{"compound": "SnOS", "space_group": "No. 198", "method": "LDA", "remark": "doubtful: the gap is so narrow that the bands may be inverted", "mean electron effective mass [electron masses]": 0.07}
{"compound": "ZrSiC₂", "space_group": "No. 156", "system": "(0001) biaxial strain, ε = -0.8%", "method": "LDA", "mean electron effective mass [electron masses]": 0.68}